Calculations on UPtP2 in P4/nmm, #129 with PBEsol+SOC yield a magnetic moment per atom of 0.1 μB/atom.
Calculations on SrMg2Sb2 in P-3m1, #164 with r2SCAN yield a magnetic moment per atom of 0.0 μB/atom.
With r2SCAN, we obtain for LiAg2PuO4 in P2/m a magnetic moment per atom of 0.0 μB/atom.
With r2SCAN, we obtain for V2AsSe in P-6m2, #187 a magnetic moment per atom of 0.0 μB/atom.
Calculations on Sr2FeTiO6 in Fm-3m with r2SCAN (remark: the magnetic order is undecided) yield a magnetic moment per atom of 0.0 μB/atom.
With PBEsol, we obtain for LaMgCo2 in Pmma, #51 (remark: the magnetic order is undecided) a magnetic moment per atom of 0.5 μB/atom.
Calculations on LaYGaN3 in C2/c, #15 with r2SCAN+rVV10 yield a magnetic moment per atom of 0.0 μB/atom.
With r2SCAN, we obtain for Cr7Ga in I4/mmm (remark: doubtful) a magnetic moment per atom of 0.4 μB/atom.
With r2SCAN, we obtain for La4AlGe3 in Pmm2, #25 a magnetic moment per atom of 0.0 μB/atom.
Calculations on ScIn4N5 in R3m with r2SCAN yield a magnetic moment per atom of 0.0 μB/atom.
Calculations on alpha-ruthenium tetraphosphide in P21/c, #14 with r2SCAN+rVV10 yield a magnetic moment per atom of 0.0 μB/atom.
Calculations on Hf3ZrCo in Cmmm with r2SCAN yield a magnetic moment per atom of 0.0 μB/atom.
Calculations on KV2S3 in Cmcm, #63 with r2SCAN yield a magnetic moment per atom of 0.2 μB/atom.
Calculations on La4CuAu2As8 in C2 with r2SCAN yield a magnetic moment per atom of 0.0 μB/atom.
With r2SCAN+rVV10, we obtain for LiScHf3Te4Se4 in P3m1, #156 a magnetic moment per atom of 0.0 μB/atom.
With r2SCAN, we obtain for ScTiFe2 in P4/mmm, #123 a magnetic moment per atom of 0.6 μB/atom.
With HSE06, we obtain for Nb2CrMn3Ru6 in C2/m, #12 a magnetic moment per atom of 1.2 μB/atom.
Calculations on CoHgC4N4Se3S in P1, #1 with r2SCAN yield a magnetic moment per atom of 0.2 μB/atom.
With r2SCAN, we obtain for NiSbO4 in I41md, #109 (on the lattice of NiPO4) a magnetic moment per atom of 0.2 μB/atom.
Calculations on LaFeNi in Imma, #74 with r2SCAN yield a magnetic moment per atom of 0.0 μB/atom.
Calculations on Pt12CoNi2 in I4/m with PBEsol yield a magnetic moment per atom of 0.4 μB/atom.
Calculations on Mg7Ga16SnTe16Se16 in C2 with HSEsol yield a magnetic moment per atom of 0.0 μB/atom.
With LDA, we obtain for IrCr2BiO8 in Cmmm, #65 a magnetic moment per atom of 0.3 μB/atom.
With r2SCAN, we obtain for GeS3 in P212121, #19 a magnetic moment per atom of 0.0 μB/atom.